First-principles data

niobium diphosphide (C2/m, No. 12) by GGA-PBEsol -> bulk elastic modulus 167 GPa
Ba2AlMoO6 (Fm-3m) by r²SCAN -> mass per unit volume 6.58 g/cm³, crystal binding energy relative to isolated atoms 5.92 eV atom⁻¹, DOS at EF 0.39 per eV per atom